Simulation summary

MgN₂Si [#187] / r2SCAN / volume of the conventional unit cell (Z = 1): 52.14 Å³
CuIr₂Y₂ [#71] / r2SCAN / volume of the conventional unit cell: 195.0 Å³ / number of formula units Z: 2
HfN [P63/mmc] / PBEsol / volume of the conventional unit cell (Z = 2): 45.84 Å³
CGe₂Si₇ [#44] / vdW-DF2 / volume of the conventional unit cell (Z = 2): 397.4 Å³
zincospiroffite (O₈Te₃Zn₂) / r2SCANh / volume of the conventional unit cell: 764.4 Å³ / number of formula units Z: 4 / volume per atom: 14.70 Å³
KRb3Pd2H4 [Amm2] / PBEsol / volume of the conventional unit cell: 443.8 Å³ / number of formula units Z: 2
Cd₂Mg₃O₈Zn₃ [#156] / PBE / volume of the conventional unit cell: 213.2 Å³ / number of formula units Z: 1
AgAuF₆ [#143] / SevenNet-l3i5+D3(BJ) (machine-learned potential) (remark: doubtful: it relaxed to a cell whose proportions differ from the given one's by over 8%) / volume of the conventional unit cell (24 atoms): 364.2 Å³